{"compound": "F7K2Te", "space_group": "C2/c", "method": "HSE06", "calculated band gap Eg [eV]": 1.60}
{"compound": "AgBPd2", "space_group": "R3m", "method": "r2SCAN", "interband ε2 at 0.5 eV": 28, "interband ε2 at 0.75 eV": 10, "interband ε2 at 1 eV": 6.9, "interband ε2 at 1.25 eV": 8.7, "interband ε2 at 1.5 eV": 17, "interband ε2 at 2 eV": 21}
{"compound": "AlFeGa", "space_group": "I4mm", "method": "r2SCAN", "volume-normalised absorption cross-section of a small spherical particle in water over 400–700 nm [μm²/μm³]": 6.9, "volume-normalised absorption cross-section of a small spherical particle in water over 700–1350 nm [μm²/μm³]": 2.3}
{"compound": "tetragonal TaO2 (100)/cubic Dy2O3 (110) junction", "method": "r2SCAN+rVV10", "shortest nearest-neighbour distance across the interface [Å]": 1.86, "interface dipole (ID) [eV]": 2.49}
{"compound": "Ni2Sn7Y3", "space_group": "Cmmm", "method": "r2SCAN", "spectral extent of optical hyperbolicity [eV]": 0.00, "average interband ε₂ between 800 and 2500 nm": 47}
{"compound": "lithium cuprate", "space_group": "C2/m", "method": "r2SCAN+U", "abs(CQ) for Cu [MHz]": 32.2, "highest-frequency Cu NQR line [MHz]": 16.1, "main component Vzz of the EFG tensor at O [×10²¹ V/m²]": -3.89, "EFG asymmetry (O)": 0.05, "abs(CQ) for O [MHz]": 2.41, "highest-frequency O NQR line [MHz]": 0.723}
{"compound": "C8H24Cl4N2Pd", "space_group": "P42/mnm", "method": "r2SCAN+rVV10", "ΔHf [eV per atom]": -0.30}
{"compound": "In3Ir5", "space_group": "Cmmm", "system": "zinc substituting for indium (ZnIn) (next to 2 In and 10 Ir), x_Zn = 16.7%", "method": "PBEsol", "density of states N(E) averaged over approximately EF ± 0.4 eV [states/eV per atom]": 0.951}
{"compound": "melt-quenched amorphous As17Te83", "method": "r2SCAN+rVV10", "gravimetric density [g/cm^3]": 5.570, "modulus of elasticity [GPa]": 18.458, "average number of nearest neighbors per atom": 2.376, "mean nearest-neighbour bond distance [Å]": 2.767, "energy of formation from the elements [eV per atom]": 0.124}
{"compound": "SSeZn2", "space_group": "P-4m2", "method": "full matrix elements in PBEsol, on HSE06's bands", "μn computed using full matrix elements [cm²/Vs]": 520, "hole mobility μh (full matrix elements) [cm²/Vs]": 62}
{"compound": "CsHfS6Sc3", "space_group": "P21/m", "method": "r2SCAN", "volumetric mass density [g/cm^3]": 3.92, "energy relative to competing phases [meV/atom]": 58, "E_coh [eV per atom]": 5.36, "density of states at the Fermi energy [per eV per atom]": 0.27}
{"compound": "As4Ga2MgSr2", "space_group": "C2/m", "method": "r2SCAN", "shear modulus of elasticity [GPa]": 26.3, "modulus of elasticity [GPa]": 67.1, "Poisson's ratio ν": 0.28, "volumetric mass density [g/cm^3]": 4.90, "bulk modulus B [GPa]": 49.7, "universal anisotropy factor AU": 0.58}
{"compound": "BrClNP", "space_group": "Cm", "system": "2/2 superlattice", "method": "MS1", "electron effective mass [mₑ]": 2.16}
{"compound": "CrHfO5", "space_group": "Pnna", "method": "r2SCAN+rVV10", "calculated band gap Eg [eV]": 1.82}
{"compound": "AsFS5", "space_group": "P1", "method": "r2SCAN and r2SCAN+rVV10", "remark": "signs depend on the cell's orientation", "electronic term of the EO tensor element r31 [pm/V]": -2.80, "electronic term of the EO tensor element r53 [pm/V]": -1.89, "electronic term of the EO tensor element r51 [pm/V]": -1.60, "electronic term of the EO tensor element r33 [pm/V]": -0.51, "electronic term of the EO tensor element r32 [pm/V]": -0.63, "electronic term of the EO tensor element r13 [pm/V]": -1.03}
{"compound": "Gd4NaS5", "space_group": "Immm", "method": "r2SCAN", "largest local moment [Bohr magnetons]": 7.03, "μ_0M_s [T]": 0.00, "modulus of the electron spin polarization P(EF) [%]": 0.00, "energy advantage of parallel spin alignment over the best alternative arrangement [meV per magnetic atom]": -37}